First-principles data

Task: estimate the r2SCAN+rVV10 result for the 121Sb Mössbauer spectrum of RbVSbI6 (P312).
Answer: δ(Sb) relative to InSb -8.51 mm/s, signed quadrupole coupling constant (QCC) of Sb -0.63 mm/s, EFG tensor eigenvalue Vzz for Sb 1.43 ×10²¹ V/m² and ηQ(Sb) 0.17

Q: What does hybrid DFT (HSE06) give for rhombohedral CsRb2TlCl6 (R3, rhombohedral)?
A: The wavenumber of the lowest-lying optical phonon at the Brillouin zone centre (negative if imaginary) is 38.66 cm-1.

Q: What does DFT (r2SCAN) give for Na2TiF6 (P321) (at 300 K)?
A: The κL ∥ a (within one 100 nm grain) is 1.1 W m-1 K-1, the intragranular κ_lat along the b axis (grain size 100 nm) is 1.1 W m-1 K-1 and the lattice thermal conductivity along the c axis within a single 100 nm grain is 0.95 W m-1 K-1.

Q: What does DFT (r2SCAN) give for monoclinic NaCrTiS4 (Cm, monoclinic)?
A: The Néel transition temperature is 45 K, the magnetic transition temperature (MFA) is 79 K, the ΘCW is -7.7 K, the bandwidth of the spin-wave dispersion is 24 meV, the largest spin-wave velocity is 6.6 km/s and the lowest spin-wave speed c_min is 1.3 km/s.

Q: What does DFT (r2SCAN) give for tetragonal Pd12Sn3Ge (P4/mmm, tetragonal)?
A: The mean atomic volume is 16 Å^3/atom.

Q: What does DFT (r2SCAN) give for monoclinic La2Rh2Sn3 (C2/m, monoclinic)?
A: The average atomic basin volume of lanthanum from Bader analysis is 23.0 Å³, the average atomic basin volume of rhodium from Bader analysis is 22.6 Å³ and the average atomic basin volume of tin from Bader analysis is 24.4 Å³.

Q: What does DFT (r2SCAN) give for orthorhombic Sc3Ag2Zn2 (Immm, orthorhombic)?
A: The density ρ is 5.98 g/cc, the energy relative to competing phases is 96 meV/atom, the energy of cohesion is 3.23 eV atom⁻¹ and the total DOS at the Fermi energy is 0.74 per eV per atom.

Task: estimate the DFT (r2SCAN) result for the (211) surface of Mo7Tc (P4/mmm).
Answer: work function φ 4.0 eV